{"compound": "monoclinic Cu2GeS3", "space_group": "Cc", "system": "interstitial Be", "method": "the study of a defect (r²SCAN, against HSE06's band edges)", "ΔH_f of the defect at E_F = E_VBM + E_g/2 in its most favorable growth limit [eV]": 2.97, "midgap interstitial formation energy E_form relative to the elemental phase [eV]": 1.13}